aluminium monosulfide (Fmm2, no. 42)
functional: LDA
volume of the unit cell: 334.6 Å³
number of atoms in the cell: 16
volume per atom: 20.91 Å³

KSnSbTe3 (P21/m)
functional: r2SCAN+rVV10
cell volume: 435.7 Å³
number of atoms in the cell: 12

Cd2Zn3S2Te3 (R3m, no. 160)
functional: r2SCAN+D4
volume of the conventional unit cell (hexagonal axes, 30 atoms): 807.7 Å³
volume per atom: 26.92 Å³

In2Al3P3As2 (R3m, no. 160)
functional: PET-OMAD-S (machine-learned potential)
conventional cell volume (hexagonal axes): 700.0 Å³
number of atoms in the cell: 30

Sc3Ru3Ge2Si (P-62m)
functional: GGA-PBEsol
conventional cell volume: 138.9 Å³
number of atoms in the cell: 9

tetragonal lanthanum orthoniobate
functional: GGA-PBE
unit cell volume (24 atoms): 346.3 Å³
volume per atom: 14.43 Å³

Ag3Al (Imm2)
functional: HSE
conventional cell volume (8 atoms): 135.9 Å³

AcLaTl2Se2S2 (P2/m, no. 10)
functional: GGA-PBEsol
unit-cell volume: 244.2 Å³
number of formula units Z: 1

PrMo2Si2C (P4/mmm, no. 123)
functional: r²SCAN
unit cell volume (Z = 1): 97.16 Å³

POI3 (Pmn21, no. 31)
functional: PET-MAD-S 1.6+D3(BJ) (machine-learned potential)
unit cell volume: 367.9 Å³
number of atoms in the cell: 10

BaPtAlSn2 (Imm2)
functional: r²SCAN
cell volume V (10 atoms): 253.7 Å³

Mg3Zn3Se2Te4 (P3m1, no. 156)
functional: GGA-PBEsol
unit cell volume (Z = 1): 339.3 Å³
volume per atom: 28.28 Å³

CuPt2S4 (Fd-3m, no. 227)
functional: r²SCAN
unit cell volume: 989.0 Å³
number of atoms in the cell: 56
volume per atom: 17.66 Å³

HfZrNbSe6 (P3m1)
functional: rev-vdW-DF2
unit cell volume (9 atoms): 213.9 Å³

MnFeGa2 (P4/mmm)
functional: r²SCAN
unit cell volume: 53.72 Å³
number of atoms in the cell: 4

RbCoNpSe3 (P21/m, no. 11)
functional: r2SCAN+rVV10
conventional cell volume (12 atoms): 348.1 Å³
volume per atom: 29.01 Å³

Ag6Cu (C2/m)
functional: EAM (force field)
unit cell volume (14 atoms): 229.1 Å³
volume per atom: 16.36 Å³

AlB2-type yttrium disilicide
functional: rev-vdW-DF2
unit cell volume (Z = 1): 56.98 Å³

LaIrGa5 (P4/mmm)
functional: r²SCAN
volume of the conventional unit cell: 136.5 Å³
number of formula units Z: 1

AlBN2 (Pmc21)
functional: MACE-MPA-0 (machine-learned potential)
cell volume (8 atoms): 64.57 Å³

PtAgC4N4 (Cmcm, no. 63)
functional: rVV10
unit cell volume (40 atoms): 734.1 Å³

face-centered cubic xenon
functional: PET-OMat-S+D3(BJ) (machine-learned potential)
unit cell volume: 251.0 Å³
number of atoms in the cell: 4
volume per atom: 62.74 Å³

Hf7ZrO16 (I-4m2, no. 119)
functional: r²SCAN
cell volume V: 533.8 Å³
number of formula units Z: 2

cubic hafnium dioxide
functional: r2SCAN+rVV10
cell volume (Z = 4): 126.9 Å³